DFT results

| formula | symmetry | theory | result |
|---|---|---|---|
| In3PAs2 | C2221 | r2SCAN | volume of the conventional unit cell 660.8 Å³; number of atoms in the cell 24 |
| ZnBeS2 | P41212 | r2SCAN+rVV10 | unit cell volume (Z = 4) 278.6 Å³; volume per atom 17.41 Å³ |
| V2GaC | R3m | HSE06 | volume of the conventional unit cell (hexagonal axes) 138.4 Å³; number of formula units Z 3; volume per atom 11.53 Å³ |
| CsAgCdSe$_{2}$ | I$\bar{4}$m2, No. 119 | PBEsol | unit cell volume (10 atoms) 276.8 Å³; volume per atom 27.68 Å³ |
| RbBaInP2 | P-4m2 | PBE | unit cell volume 203.7 Å³; number of formula units Z 1 |
| MgCd$_{2}$O$_{3}$ | Cc, No. 9 | WC | unit cell volume 355.0 Å³; number of atoms in the cell 24 |
| SrAg$_{2}$ | Imma, No. 74 | PBE | conventional cell volume (Z = 4) 316.2 Å³ |
| Ac$_{2}$AsI$_{2}$ | R$\bar{3}$m, No. 166 | LDA | volume of the unit cell (hexagonal axes, 15 atoms) 558.1 Å³ |
| Pd6ZnSi2 | P-62m | r2SCAN | unit cell volume 129.9 Å³; number of formula units Z 1; volume per atom 14.43 Å³ |
| LiNi$_{2}$Sb | Fm$\bar{3}$m, No. 225 | HSEsol | cell volume V 201.0 Å³; number of formula units Z 4 |
| KLaPt$_{2}$O$_{6}$ | Pmn2$_{1}$, No. 31 | r2SCAN | unit cell volume 253.4 Å³; number of atoms in the cell 20; volume per atom 12.67 Å³ |
| Y$_{2}$Co$_{2}$CAl$_{2}$ | C2/m, No. 12 | PET-OMat-S (machine-learned potential) | conventional cell volume 234.6 Å³; number of formula units Z 2; volume per atom 16.75 Å³ |
| PbMg$_{2}$S$_{3}$O$_{12}$ | P6$_{3}$/m, No. 176 | PBE | cell volume 492.9 Å³; number of atoms in the cell 36 |
| Hf$_{2}$ZrTiN$_{4}$ | Cmmm, No. 65 | PBEsol | unit-cell volume 176.5 Å³; number of formula units Z 2 |
| Hf2RuRh | Fm-3m | PET-OMat-S (machine-learned potential) | cell volume V (16 atoms) 275.6 Å³ |
| Cd$_{4}$SSe$_{3}$ | Cm, No. 8 | PBEsol | cell volume 435.8 Å³; number of formula units Z 2; volume per atom 27.24 Å³ |
| Li$_{5}$V$_{8}$O$_{16}$ | P$\bar{1}$, No. 2 | PBE+U | cell volume (Z = 1) 303.6 Å³; volume per atom 10.47 Å³ |
| Cd6SO5 | R3 | r2SCAN | unit-cell volume (hexagonal axes) 635.1 Å³; number of formula units Z 3 |
| Pt$_{5}$Si$_{2}$ | I4/m, No. 87 | r2SCAN | unit cell volume 441.0 Å³; number of atoms in the cell 28 |
| HfZrTi2N4 | I-4m2 | PBEsol | cell volume 168.8 Å³; number of formula units Z 2; volume per atom 10.55 Å³ |
| CaPbSn2O6 | Amm2 | PBE | unit-cell volume 278.6 Å³; number of atoms in the cell 20 |
| Sr4Se3 | R-3m | r2SCAN | conventional cell volume (hexagonal axes, 21 atoms) 732.1 Å³ |
| CsScS$_{2}$ | P6$_{3}$/mmc, No. 194 | PBEsol | unit-cell volume 197.9 Å³; number of atoms in the cell 8 |
| TaZrC$_{2}$ | Pmmn, No. 59 | r2SCAN | unit cell volume (Z = 2) 95.93 Å³; volume per atom 11.99 Å³ |